DFT results

1. In₂SnSe in I4̄2d, start: HSE06: G0W0@HSE06 lowest direct QP gap from one-shot GW starting from HSE06 0.12 eV, difference between the lowest direct and fundamental band gaps (E_dir − Eg) from G₀W₀ on top of HSE06 0.00 eV